DFT results

SrCa2Ga4O9 [R32] / GGA-PBEsol (remark: doubtful) / reciprocal of the direction-averaged inverse hole effective mass: 1.651 m₀